DFT results

Formula & Symmetry & Method & n-type DOS effective mass [m0] & N$_{c}$ at room temperature [cm⁻³] & Energy of the next conduction band above the lowest one [eV] & m$_{h}$* [m0] & m$_{dh}$* [m0] & Effective valence band density of states (300 K) [cm⁻³] \\
\hline
C₇H₈AgN₅O₃ & No. 2 & r²SCAN+rVV10 & 5.8 & 3.5e+20 & 0.06 & 8.7 & 12 & 1.1e+21 \\